DFT results

Al₆CuMn₅ (Cmmm); DFT-r2SCAN; unit cell volume (24 atoms): 330.0 Å³; volume per atom: 13.75 Å³
AlIn₃N₂As₂ (R3m); PET-OMat-S (machine-learned potential); cell volume V (hexagonal axes): 501.2 Å³; number of atoms in the cell: 24
2H-Si; DFT-PBEsol; volume of the conventional unit cell (4 atoms): 80.02 Å³
AlIn₂Sc₃N₆ (C2/m); DFT-PBE; unit-cell volume (24 atoms): 277.0 Å³
B₇O₆N₃ (Cm); r²SCAN+rVV10; conventional cell volume (Z = 2): 297.3 Å³; volume per atom: 9.290 Å³
zinc-blende AlP (F4̄3m); r²SCAN+D4; unit-cell volume (8 atoms): 162.4 Å³
Mg₂Ca (I4/mmm); DFT (LDA); volume of the conventional unit cell: 158.0 Å³; number of formula units Z: 2
W₂ZrTaC₄ (P2/m); DFT-r2SCAN; unit cell volume (Z = 1): 88.71 Å³
Ga₈YLa₇O₂₄ (R32); DFT-HSE06; volume of the unit cell (hexagonal axes, Z = 3): 1398 Å³; volume per atom: 11.65 Å³
LiNCO (R3m); DFT-PBEsol; conventional cell volume (hexagonal axes, 12 atoms): 128.3 Å³
Cs2Cu3Se4 (C2/m); DFT-r2SCAN; cell volume (Z = 4): 959.8 Å³
AlNb₆Si₂C₃ (Cmcm); DFT-r2SCAN; volume of the unit cell (48 atoms): 675.1 Å³; volume per atom: 14.06 Å³
BeLiAs (P6₃mc); DFT-PBEsol; unit cell volume: 79.12 Å³; number of formula units Z: 2; volume per atom: 13.19 Å³
ScSe (P6₃mc); DFT-PBEsol; unit-cell volume: 104.1 Å³; number of atoms in the cell: 4
Ti₃Y₂O₉ (P3̄c1); DFT-r2SCAN; volume of the conventional unit cell: 329.8 Å³; number of formula units Z: 2; volume per atom: 11.78 Å³
Bi₂S₂Se (R3̄m); r²SCAN+D3(BJ); cell volume (hexagonal axes, Z = 3): 406.2 Å³; volume per atom: 27.08 Å³